compound  symmetry  functional  magnetic moment [μB/atom]
bixbyite indium(III) oxide  Ia-3, No. 206  r2SCANh  0.00